BEEF-vdW gives Ca8N2P2TeSe (space group Amm2) a unit cell volume (28 atoms) of 675.0 Å³.
PBE+U predicts that Eu3CrC3 (space group P6_3/m, #176) has a unit cell volume of 285.9 Å³ and a number of atoms in the cell of 14.
DFT (r2SCAN) gives SiGe (space group I-4m2) a unit cell volume of 256.4 Å³ and a number of formula units Z of 6.
MACE-MPA-0 (machine-learned potential) predicts that IrNiCu3Al5 (space group P4mm, #99) has a unit cell volume (10 atoms) of 129.8 Å³ and a volume per atom of 12.98 Å³.
r2SCAN+rVV10 gives Na4CuAuSb2 (space group C2/m, #12) a unit cell volume (16 atoms) of 389.9 Å³.
DFT (r2SCAN) gives YNiGe (space group I4_1md, #109) a unit cell volume (Z = 4) of 225.0 Å³ and a volume per atom of 18.75 Å³.
DFT (r2SCAN) predicts that NdScO4 (space group Cm) has a unit cell volume (12 atoms) of 149.0 Å³.
bond-order (force field) gives WZ GaAs a unit cell volume (4 atoms) of 90.86 Å³ and a volume per atom of 22.71 Å³.
LAK predicts that tetragonal SrC2 (space group I4/mmm) has a unit cell volume (Z = 2) of 116.2 Å³ and a volume per atom of 19.37 Å³.
DFT (r2SCAN) gives LaMnOTe2 (space group C2/m) a unit cell volume (Z = 4) of 467.9 Å³.
DFT-PBE predicts that GaSb has a unit cell volume (Z = 4) of 243.6 Å³.
DFT (r2SCAN) gives Sc4Zn3Si (space group R-3m) a unit cell volume (hexagonal axes, Z = 3) of 434.6 Å³ and a volume per atom of 18.11 Å³.
DFT (r2SCAN) gives In3Al4P4Bi3 (space group R3m, #160) a unit cell volume (hexagonal axes) of 1164 Å³ and a number of formula units Z of 3.
DFT (LDA) predicts that KGaSbH (space group R3m, #160) has a unit cell volume (hexagonal axes, Z = 3) of 286.3 Å³.
DFT (r2SCAN) gives SmZn2 (space group Imma, #74) a unit cell volume of 245.9 Å³ and a number of formula units Z of 4.
r2SCAN+rVV10 predicts that InGeSb (space group P3, #143) has a unit cell volume (72 atoms) of 2194 Å³ and a volume per atom of 30.47 Å³.
DFT-PBEsol predicts that ordered Zr0.5Ti0.5O2 (space group P-4m2, #115) has a unit cell volume (6 atoms) of 62.42 Å³.
DFT-PBEsol gives Na2YTe2F (space group Cmmm, #65) a unit cell volume (12 atoms) of 333.9 Å³ and a volume per atom of 27.83 Å³.
PET-OMat-S (machine-learned potential) gives Cd3PBi (space group Cmme, #67) a unit cell volume of 555.2 Å³ and a number of formula units Z of 4.
DFT (r2SCAN) gives BaHgF4 (space group C2/c) a unit cell volume (Z = 4) of 432.2 Å³ and a volume per atom of 18.01 Å³.
SevenNet-l3i5 (machine-learned potential) gives Al3As2Sb (space group I-4m2, #119) a unit cell volume of 311.9 Å³ and a number of atoms in the cell of 12.
DFT (r2SCAN) gives W2TiVO8 (space group Cmm2, #35) a unit cell volume of 256.0 Å³ and a number of atoms in the cell of 24.
DFT (r2SCAN) gives Pd2O2F3 (space group C2/c, #15) a unit cell volume (Z = 4) of 318.1 Å³ and a volume per atom of 11.36 Å³.
hybrid DFT (HSE06) gives GdTaSbO (space group P4/nmm, #129) a unit cell volume of 159.4 Å³ and a number of formula units Z of 2.